tetragonal TlPb₈O₄Br₉ (space group P4/n, no. 85) by r2SCAN+rVV10 -> energy above hull 0.0 meV/atom, cohesive energy 3.55 eV/atom, density 7.11 g/cm³, formation energy with spin-orbit coupling -1.081 eV/atom